trigonal Ti3Nb3Al2C4 [P-3m1] by optB86b-vdW → cell volume per atom 13.1 Å³ per atom
Ca2PtSn3 [Cm] by DFT-r2SCAN → average atomic basin volume of calcium from Bader analysis 15.0 Å3, average atomic basin volume of platinum from Bader analysis 31.2 Å3, average atomic basin volume of tin from Bader analysis 30.1 Å3
orthorhombic inverse perovskite Ca3GeO (121) surface [Pnma], 4 Ca termination above Ca by DFT-r2SCAN (remark: The ionisation energy lies outside the usual range, so it may be wrong) → unoccupied surface-state depth (E_c − E_ss) 0.27 eV, azimuthally averaged tensile surface stress 0.8 N/m
triclinic ThPa3V5Si3O28 [P1] by DFT-r2SCAN → magnetic moment per atom 0.00 μB/atom
rhombohedral Ca2Mg3In [R-3m] by DFT-r2SCAN → CIELAB lightness L* 87, colour parameter a* 1, CIELAB yellow-blue coordinate b* 12, C*_ab 12
tetragonal Ca2Cu3ZnP4 [P-4m2] by DFT-r2SCAN → optical reflectivity R at 450 nm 40 %, optical reflectivity R at 550 nm 37 %, optical reflectivity R at 633 nm 32 %, optical reflectivity R at 650 nm 32 %
In2SnSb [R3m] by DFT-PBEsol → cell volume per atom 28.5 Å³ per atom
monoclinic Ca3Ga2N4 [C2/c], N-on-Ga antisite defect by r2SCAN with HSE06 band edges → charge-state transition level (0/2+) referenced to the VBM 0.95 eV, charge-state transition level (0/2+) under the CBM 2.23 eV, charge-state transition level (4-/3-) referenced to the VBM 2.91 eV, charge-state transition level (4-/3-) under the CBM 0.27 eV
triclinic Co3Cr4(PO4)6 [P-1] by r2SCAN+U → logarithmic volume derivative of the magnetic moment 0.09, hydrostatic bulk modulus 143 GPa
tetragonal MnFeZn2 [I4/mmm] by DFT-r2SCAN → Mn 3d PDOS at E_F (states/eV/Mn atom) 0.47, Fe 3d PDOS at E_F (states/eV/Fe atom) 0.93, Zn 3d PDOS at E_F (states/eV/Zn atom) 0.013
tetragonal YBiO4 [I4_1/a], free holes by HSE06 with spin–orbit coupling → thermopower at 600 K for a doping level of 1e+18 cm⁻³ 876 μV/K, thermopower at 600 K for a doping level of 1e+19 cm⁻³ 678 μV/K, thermopower at 600 K for a doping level of 1e+20 cm⁻³ 479 μV/K, thermopower at 600 K for a doping level of 1e+21 cm⁻³ 281 μV/K
tetragonal Sr2Pd3AlGe4 [P-4m2] by DFT-r2SCAN → abs(C_Q) for Al 3.83 MHz, frequency of the uppermost Al NQR line 1.15 MHz
orthorhombic Mg2STe [Pmn2_1], at 1.5 GPa by DFT-PBEsol → cell volume per atom 26.5 Å³ per atom
rhombohedral SrB2H6 [R3m] by r2SCAN+rVV10 → energy separation between the two highest valence bands 0.78 eV
trigonal TaVSSe3 [P3m1], on the lattice of TaSnSSe3 by optB88-vdW → theoretical E_gap 0.00 eV
Hg2BeTe3 [Cmc21], interstitial Br by r2SCAN+rVV10 → V(host + one Br atom) − V(host) 36.2 Å3, Br-induced change in net cell magnetic moment (one atom added) 0.00 μ_B